First-principles data

formula	space group	functional	result
ZnAl2O4 spinel	Fd-3m	r2SCAN+D3(BJ)-ATM	unit cell volume 524.1 Å³; number of atoms in the cell 56; volume per atom 9.360 Å³
Si2 W1	Pnma	PBEsol	unit cell volume 168.5 Å³; number of formula units Z 4
Ca1 Os1 Se3	I4/mcm	PBE	unit cell volume (Z = 4) 457.0 Å³
As1 Hf6 Sn2	P-62m	PBEsol	unit cell volume 184.5 Å³; number of formula units Z 1; volume per atom 20.50 Å³
Al1 Bi1 Cu6	P-6m2	r2SCAN	unit cell volume (8 atoms) 111.6 Å³
Hf2 Nb1 O8 Zr1	P-4m2	PBEsol	unit cell volume 128.9 Å³; number of atoms in the cell 12; volume per atom 10.74 Å³
LaSc3As4Se4	Pm	r2SCAN	unit cell volume 257.0 Å³; number of formula units Z 1
Co1 Fe1 Ni1 Pt1	Pmmm	EAM (force field)	unit cell volume 46.91 Å³; number of atoms in the cell 4
InGa4NAs4	R3m	PBEsol	unit cell volume (hexagonal axes, 30 atoms) 632.9 Å³; volume per atom 21.10 Å³
AlB7N8	Amm2	PET-OMAD-S+D3(BJ) (machine-learned potential)	unit cell volume 304.0 Å³; number of formula units Z 2
Cs1 N1 O3	Pnma	r2SCAN+rVV10	unit cell volume 677.2 Å³; number of atoms in the cell 40
P2 Pb1 Rb4	R-3m	PBEsol	unit cell volume (hexagonal axes) 880.0 Å³; number of formula units Z 3
SrAgCu2	R3m	r2SCAN	unit cell volume (hexagonal axes) 259.5 Å³; number of formula units Z 3; volume per atom 21.63 Å³
N1 O1 P1	P2_12_12_1	r2SCAN	unit cell volume 935.3 Å³; number of formula units Z 24
N1 Nb1 Ti1	P4/nmm	HSE06	unit cell volume 75.49 Å³; number of atoms in the cell 6; volume per atom 12.58 Å³
Ga2 Pd1 Sr8	C2/m	r2SCAN	unit cell volume 823.9 Å³; number of formula units Z 2